hybrid DFT (HSE06) gives a nickel interstitial defect (Ni_i) in glassy O-Y (40 at.% Y, balance O) (mean over sites) (remark: this method failed its lab check; a learned potential made the glass; only 1 of 5 sites gave a value) a U_eff (q = +3) of 1.15 eV.